Cu2AgSbS4 (I-42m), electrons; HSE06+SOC; maximum power factor per unit relaxation time (PF/τ) at room temperature: 4.0 ×10¹⁰ W/(m K² s); maximum power factor per unit relaxation time (PF/τ) at 600 K: 12 ×10¹⁰ W/(m K² s); maximum power factor per unit relaxation time (PF/τ) at 900 K: 20 ×10¹⁰ W/(m K² s)
Rh(001)–AlN(10−10) interface; r²SCAN+rVV10 (remark: this method failed its lab check); ideal work of separation (W_sep): 3.09 J/m²; Wad (capped at 2γ_metal): 3.09 J/m²; contact angle (CA): 90 °
LaIr3Si7 (R-3c), (0001) surface, ending in 3 Si over Ir3Si, from the bulk band edges; HSE06; surface electron affinity χ: 4.6 eV
intermetallic Sr2IrCuIn4 (Amm2); r2SCAN; average Bader volume of Sr: 19.9 Å^3; average Bader volume of Ir: 27.9 Å^3; average Bader volume of Cu: 19.9 Å^3; average Bader volume of In: 26.7 Å^3